{"compound": "indium copper oxide (In₃Cu₅O₄)", "space_group": "Cm, monoclinic", "method": "SevenNet-0 (machine-learned potential)", "cell volume [Å³]": 383.6, "number of formula units Z": 2}
{"compound": "MoPt2-type Pt₂V", "space_group": "Immm, orthorhombic", "method": "LAK", "cell volume [Å³]": 91.02, "number of atoms in the cell": 6}